DFT results

trigonal Ta3Cr7FeAl [P3m1] by SevenNet-0 (machine-learned potential) → unit-cell volume (Z = 1) 162.0 Å³
orthorhombic ZrTiC [Imma] by r²SCAN → unit-cell volume 369.6 Å³, number of atoms in the cell 24
orthorhombic GeSc2Se2Te2 [Imm2] by PBEsol → unit-cell volume 355.1 Å³, number of atoms in the cell 14
hexagonal CaLi2Al [P6_3/mmc] by PET-OMAD-S (machine-learned potential) → unit-cell volume (8 atoms) 176.6 Å³, volume per atom 22.07 Å³
triclinic C8H32Mg2N2O24 [P-1] by r2SCAN+rVV10 → unit-cell volume (68 atoms) 582.1 Å³, volume per atom 8.560 Å³
monoclinic Sc2Hf5O13 [Cm] by PBE → unit-cell volume (Z = 2) 568.0 Å³
monoclinic Cd3In2GeO8 [Cm] by MACE-MPA-0 (machine-learned potential) → unit-cell volume (Z = 2) 398.0 Å³
cubic IrCoCuAl [F-43m] by PET-OMat-S (machine-learned potential) → unit-cell volume 202.4 Å³, number of atoms in the cell 16
CdZnO2 [P63mc] by MACE-MPA-0+D3(BJ) (machine-learned potential) → unit-cell volume 114.0 Å³, number of atoms in the cell 8
hexagonal Laves phase NbCr2 by SevenNet-0 (machine-learned potential) → unit-cell volume 168.7 Å³, number of atoms in the cell 12, volume per atom 14.06 Å³
Ag8SnSe6 [Pmn21] by r²SCAN (remark: it relaxed far from the starting structure) → unit-cell volume (Z = 2) 695.4 Å³, volume per atom 23.18 Å³
rhombohedral RbFePdF6 [R-3m] by r2SCAN+U → unit-cell volume (hexagonal axes, Z = 6) 832.7 Å³
RbCdBr3 [Pnma] by r²SCAN → unit-cell volume 648.2 Å³, number of formula units Z 4, volume per atom 32.41 Å³
HfTi2Pt4Sb4 [Ama2] by PBEsol (remark: doubtful: it relaxed to a cell whose proportions differ from the given one's by over 8%) → unit-cell volume 945.3 Å³, number of formula units Z 4, volume per atom 21.48 Å³
cubic Sc3GaO [Pm-3m] by r2SCAN+rVV10 → unit-cell volume (5 atoms) 80.88 Å³, volume per atom 16.18 Å³
cubic RuPd3 [Pm-3m] by TM → unit-cell volume 57.53 Å³, number of atoms in the cell 4
tetragonal Sr2SbH [P4/mmm] by PBEsol → unit-cell volume (4 atoms) 116.9 Å³, volume per atom 29.22 Å³
monoclinic ordered Sr2Mg0.5Zn0.5Sb2 [Cm] by SOGGA → unit-cell volume 635.2 Å³, number of atoms in the cell 20, volume per atom 31.76 Å³
Ba2Ga2O5 [Imma] by r²SCAN → unit-cell volume (36 atoms) 519.8 Å³
monoclinic ordered Mg0.5Zn0.5S0.5Se0.5 [P2/m] by r²SCAN → unit-cell volume (8 atoms) 146.2 Å³
hexagonal KGeSb [P6_3mc] by r2SCAN+SOC → unit-cell volume 192.8 Å³, number of atoms in the cell 6
Sb2Te3 [R-3c] by r²SCAN → unit-cell volume (hexagonal axes) 1089 Å³, number of atoms in the cell 30
In3P2As [P63mc] by vdW-DF2 → unit-cell volume 361.0 Å³, number of formula units Z 2, volume per atom 30.08 Å³
Ho5V2O12 [P-1] by r2SCAN+U → unit-cell volume 237.1 Å³, number of formula units Z 1